{"formula": "YAuAl2", "sg": "Cmcm, no. 63", "xc": "DFT (r2SCAN)", "C_abs/V of a small sphere in water (400–700 nm) [μm²/μm³]": 12, "C_abs/V of a small sphere in water (700–1350 nm) [μm²/μm³]": 3.8}
{"formula": "LiYbGaF6", "sg": "P-31c, no. 163", "xc": "DFT (r2SCAN)", "C_abs/V of a small sphere in water (400–700 nm) [μm²/μm³]": 0.64, "C_abs/V of a small sphere in water (700–1350 nm) [μm²/μm³]": 1.6}
{"formula": "C15 CsBi2", "xc": "r2SCAN+rVV10", "C_abs/V of a small sphere in water (400–700 nm) [μm²/μm³]": 62, "C_abs/V of a small sphere in water (700–1350 nm) [μm²/μm³]": 1.6}
{"formula": "Zr2VMo3", "sg": "R-3m", "xc": "DFT (r2SCAN)", "C_abs/V of a small sphere in water (400–700 nm) [μm²/μm³]": 9.5, "C_abs/V of a small sphere in water (700–1350 nm) [μm²/μm³]": 2.9}
{"formula": "Hf2RhZn", "sg": "P4/mmm, no. 123", "xc": "DFT (r2SCAN)", "C_abs/V of a small sphere in water (400–700 nm) [μm²/μm³]": 16, "C_abs/V of a small sphere in water (700–1350 nm) [μm²/μm³]": 5.2}
{"formula": "Mg3Ir2Al", "sg": "Fd-3m, no. 227", "xc": "DFT (r2SCAN)", "C_abs/V of a small sphere in water (400–700 nm) [μm²/μm³]": 15, "C_abs/V of a small sphere in water (700–1350 nm) [μm²/μm³]": 5.0}
{"formula": "Y3Zn4Si2", "sg": "C2/m", "xc": "DFT (r2SCAN)", "C_abs/V of a small sphere in water (400–700 nm) [μm²/μm³]": 16, "C_abs/V of a small sphere in water (700–1350 nm) [μm²/μm³]": 5.7}
{"formula": "Pt12In3Ge", "sg": "P4/mmm, no. 123", "xc": "DFT (r2SCAN)", "C_abs/V of a small sphere in water (400–700 nm) [μm²/μm³]": 10, "C_abs/V of a small sphere in water (700–1350 nm) [μm²/μm³]": 3.0}
{"formula": "KYCu2Sb2", "sg": "P-3m1, no. 164", "xc": "r2SCAN+rVV10", "C_abs/V of a small sphere in water (400–700 nm) [μm²/μm³]": 13, "C_abs/V of a small sphere in water (700–1350 nm) [μm²/μm³]": 1.8}
{"formula": "V6SnP", "sg": "Pm-3", "xc": "DFT (r2SCAN)", "C_abs/V of a small sphere in water (400–700 nm) [μm²/μm³]": 11, "C_abs/V of a small sphere in water (700–1350 nm) [μm²/μm³]": 3.6}
{"formula": "Li4AmAs2", "sg": "R-3m, no. 166", "xc": "DFT (r2SCAN)", "C_abs/V of a small sphere in water (400–700 nm) [μm²/μm³]": 5.9, "C_abs/V of a small sphere in water (700–1350 nm) [μm²/μm³]": 5.6}
{"formula": "YbRhB4", "sg": "Pbam, no. 55", "xc": "DFT (r2SCAN)", "C_abs/V of a small sphere in water (400–700 nm) [μm²/μm³]": 14, "C_abs/V of a small sphere in water (700–1350 nm) [μm²/μm³]": 6.3}
{"formula": "MnNiRhGe", "sg": "I-4m2, no. 119", "xc": "DFT (r2SCAN)", "C_abs/V of a small sphere in water (400–700 nm) [μm²/μm³]": 15, "C_abs/V of a small sphere in water (700–1350 nm) [μm²/μm³]": 5.8}
{"formula": "Ni2PtCu", "sg": "Cmmm, no. 65", "xc": "DFT (r2SCAN)", "C_abs/V of a small sphere in water (400–700 nm) [μm²/μm³]": 17, "C_abs/V of a small sphere in water (700–1350 nm) [μm²/μm³]": 3.5}
{"formula": "La4PTe3", "sg": "I4/mmm", "xc": "r2SCAN+rVV10", "C_abs/V of a small sphere in water (400–700 nm) [μm²/μm³]": 11, "C_abs/V of a small sphere in water (700–1350 nm) [μm²/μm³]": 24}
{"formula": "Ti2Cr3Co", "sg": "R-3m, no. 166", "xc": "DFT (r2SCAN)", "C_abs/V of a small sphere in water (400–700 nm) [μm²/μm³]": 9.9, "C_abs/V of a small sphere in water (700–1350 nm) [μm²/μm³]": 3.3}
{"formula": "rock-salt LuS", "sg": "Fm-3m, no. 225", "xc": "DFT (r2SCAN)", "C_abs/V of a small sphere in water (400–700 nm) [μm²/μm³]": 66, "C_abs/V of a small sphere in water (700–1350 nm) [μm²/μm³]": 1.7}
{"formula": "Sc4Ir3In", "sg": "P4/mmm", "xc": "DFT (r2SCAN)", "C_abs/V of a small sphere in water (400–700 nm) [μm²/μm³]": 19, "C_abs/V of a small sphere in water (700–1350 nm) [μm²/μm³]": 5.7}
{"formula": "La3MgPt2AuIn2", "sg": "Amm2, no. 38", "xc": "DFT (r2SCAN)", "C_abs/V of a small sphere in water (400–700 nm) [μm²/μm³]": 19, "C_abs/V of a small sphere in water (700–1350 nm) [μm²/μm³]": 5.1}
{"formula": "Bi3ScO7", "sg": "C222_1, no. 20", "xc": "DFT (r2SCAN)", "C_abs/V of a small sphere in water (400–700 nm) [μm²/μm³]": 9.2, "C_abs/V of a small sphere in water (700–1350 nm) [μm²/μm³]": 8.7}
{"formula": "Ca6Tl5Sn", "sg": "Cmmm, no. 65", "xc": "DFT (r2SCAN)", "C_abs/V of a small sphere in water (400–700 nm) [μm²/μm³]": 32, "C_abs/V of a small sphere in water (700–1350 nm) [μm²/μm³]": 3.6}
{"formula": "CaMg2In8", "sg": "C2/m, no. 12", "xc": "DFT (r2SCAN)", "C_abs/V of a small sphere in water (400–700 nm) [μm²/μm³]": 6.1, "C_abs/V of a small sphere in water (700–1350 nm) [μm²/μm³]": 1.5}
{"formula": "CrFeAl", "sg": "I4mm, no. 107", "xc": "DFT (r2SCAN)", "C_abs/V of a small sphere in water (400–700 nm) [μm²/μm³]": 12, "C_abs/V of a small sphere in water (700–1350 nm) [μm²/μm³]": 4.3}
{"formula": "Y2Cu4Ga3Ge", "sg": "P-4m2, no. 115", "xc": "DFT (r2SCAN)", "C_abs/V of a small sphere in water (400–700 nm) [μm²/μm³]": 22, "C_abs/V of a small sphere in water (700–1350 nm) [μm²/μm³]": 5.4}